r²SCAN run on Bi3 C2 Hf4 Tl1 (space group P3̄m1) finished: unit cell volume (20 atoms) = 458.0 Å³